Simulation summary

K4MnMo4O15 (P-3) was studied in r2SCAN+U, where its K root mean square displacement (1D RMSD) at 0 K equals 0.064 angstrom, its Mn root mean square displacement (1D RMSD) at 0 K equals 0.046 angstrom, its Mo root mean square displacement (1D RMSD) at 0 K equals 0.038 angstrom and its O root mean square displacement (1D RMSD) at 0 K equals 0.066 angstrom.

Within DFT (PBEsol), HfZr4Ga (P4/mmm) is found to have a c-axis resistivity–mean free path product of 24.68 10⁻¹⁶ Ω m², a Poisson's ratio (Hill) of 0.348, an isotropic aggregate VP of 4.337 km/s, a transverse elastic wave velocity in the polycrystal of 2.096 km/s and a Debye temperature ΘD from the average sound velocity of 254.8 K.

In the lab, BaCu2GeS4 (trigonal) shows a density of 4.473 g/cm³ (from lattice parameters, X-ray). Within r2SCAN meta-GGA, BaCu2GeS4 (I222) is found to have an energy above hull (E_hull) of 38 meV atom⁻¹, an atomization energy per atom of 4.12 eV/atom and a ρ_calc of 4.20 g/cc.

Sr2Ti2O5 (P4/mmm) was studied in HSE06 hybrid DFT, where its V/N equals 13 A^3/atom.

Tl3CuCd2F9 (C2/m) was studied in r2SCAN shifted to the HSE06 gap, where its optical absorption edge at 1 μm⁻¹ (direct transitions only) equals 4.24 eV, its computed offset of the absorption onset above the band gap equals 0.12 eV, its optical absorption edge at 10 μm⁻¹ (direct transitions only) equals 6.60 eV, its coefficient of direct absorption for 589 nm light equals 0.00 per μm and its η_max of an ideal 0.5 μm thick solar cell (direct transitions only) equals 0.0 %.

Within r2SCAN+rVV10, amorphous Se-As-Si-Te (19 at.% As, 18 at.% Si and 18 at.% Te, balance Se) (remark: a learned potential made the glass; this method failed its lab check; its conductivities tend to be low) is found to have an AF thermal conductivity at 300 K of 0.135 W m⁻¹ K⁻¹ and a thermal diffusivity α at 300 K of 0.111 mm²/s.

ordered BaAg2Sn1.5Ge0.5 (P-4m2) was studied in r2SCAN meta-GGA, where its reflection dip wavelength λ_dip equals 510 nm and its reflectance at the dip equals 34 %.

Within r2SCAN meta-GGA, Ba2Pt3O8 (R-3m) is found to have a hydrostatic pressure coefficient of the energy gap of -8.9 meV/GPa, a computed ∂Eg/∂(ln V) of 1.03 eV, a computed direct band gap deformation potential ∂Eg,dir/∂ln V of 0.43 eV and a bulk modulus B of 116 GPa.

P4_2/mnm CoGa3(100) grown on F-43m indium phosphide (110) was studied in r2SCAN+rVV10 (remark: this method failed a lab check: work of separation), where its interface separation energy equals 1.42 J/m².

ordered Cd0.5Zn0.5Se0.5S0.5 (R3m) was studied in r2SCAN shifted to the HSE06 gap, where its computed offset of the absorption onset above the band gap equals 0.06 eV, its optical absorption edge at 10 μm⁻¹ (direct transitions only) equals 3.58 eV, its coefficient of direct absorption for 589 nm light equals 2.4 per μm and its η_max of an ideal 0.5 μm thick solar cell (direct transitions only) equals 26.3 %.

Within r2SCAN meta-GGA, CdGeO3 perovskite (Pnma) is found to have an effective hole mass along the crystallographic c axis of 1.4 m_e, a hole eff. mass (a direction) of 1.8 m_e and a mh* (∥ b) of 3.3 m_e.

Within r2SCAN meta-GGA, Mg2Rh3Ga (Cmmm) is found to have a V/N of 14 A^3/atom.

Within r2SCAN meta-GGA, BaAu6Sn8 (R-3) is found to have a barium 5p occupation number per atom of 6.0, an occupied Ba 5p band center relative to the Fermi level of -13.69 eV, a gold 5d occupation number per atom of 9.6, an occupied Au 5d band center relative to the Fermi level of -4.99 eV, a tin 5s occupation number per atom of 1.7 and an occupied Sn 5s band center relative to the Fermi level of -6.93 eV.

When RbIO3 (R3m) is measured, the density is 4.56 g/cm³. RbIO3 (Pmn2_1) was studied in HSE06 hybrid DFT, where its unit-cell parameter a equals 6.465 angstrom, its unit-cell edge length b equals 4.563 angstrom, its c-axis length equals 6.516 angstrom, its ρ_calc equals 4.499 g/cc, its average nearest-neighbor distance equals 2.064 angstrom and its minimum nearest-neighbour distance equals 1.802 angstrom.

Fd-3m ScNi2(111) on Cmce LaOS(111) was studied in r2SCAN+rVV10 (remark: this method failed a lab check: work of separation), where its interface separation energy equals 2.57 J/m².

Li3Pd4Sb (I4/mmm) was studied in r2SCAN meta-GGA, where its V/N equals 14 A^3/atom.

The Ag_Zn defect in CdZn2Se3 (Cc) was studied in r2SCAN+rVV10, against HSE06's band edges, where its EA − EV equals 0.70 eV and its deepest defect transition level, from the nearer of the VBM and CBM equals 0.70 eV.

LaMnSbO (P4/nmm) was studied in r2SCAN meta-GGA, where its magnetic polarization J equals 0.00 T.

Valence-band holes in CsAu3Se2 (P-3m1) was studied in HSE06 + SOC, where its Seebeck coefficient at 300 K and a carrier concentration of 1e+18 cm⁻³ equals 461 μV K⁻¹, its Seebeck coefficient at 300 K and a carrier concentration of 1e+19 cm⁻³ equals 272 μV K⁻¹, its Seebeck coefficient at 300 K and a carrier concentration of 1e+20 cm⁻³ equals 123 μV K⁻¹ and its Seebeck coefficient at 300 K and a carrier concentration of 1e+21 cm⁻³ equals 32 μV K⁻¹.

RbLiWBr6 (C2/c) was studied in r2SCAN+U+rVV10 shifted to the HSE06 gap, where its index of refraction at 589 nm along a principal axis tilted 12° from a equals 2.05, its refractive index at 589 nm at 12° to the c axis equals 2.10 and its index of refraction for b-polarized light (589 nm) equals 2.13.

Within r2SCAN+rVV10, CsCuZrTe2S (Cmcm) is found to have a computed direct gap Eg^dir of 0.07 eV and a computed band gap in the presence of spin-orbit coupling of 0.00 eV.

Au2SbTe (R-3m) was studied in r2SCAN meta-GGA, where its free-carrier plasma frequency equals 8.23 eV, its vF,rms equals 11.1 ×10⁵ m/s, its ρ0λ product equals 8.61 ×10⁻¹⁶ Ω m², its smallest principal plasma frequency equals 8.08 eV, its largest intraband plasma frequency equals 8.31 eV and its resistivity–mean free path product along the best axis equals 8.39 ×10⁻¹⁶ Ω m².

Cs3CuCl5 (Ibam) was studied in r2SCAN+rVV10, where its B/G equals 1.85, its speed of longitudinal sound waves equals 2.71 km/s, its shear wave velocity equals 1.52 km/s, its Debye-averaged speed of sound equals 1.69 km/s, its θD equals 156 K and its minimum phonon thermal conductivity equals 0.31 W m⁻¹ K⁻¹.

Within r2SCAN shifted to the HSE06 gap, Ca4PbS5 (C2/m) is found to have a static refractive index n(0) of 2.32, an optical dielectric constant of 5.40, a refractive index at 589 nm of 2.44, a birefringence Δn at long wavelengths of 0.017, an optical anisotropy Δn (589 nm) of 0.020 and an Abbe number Vd of 16.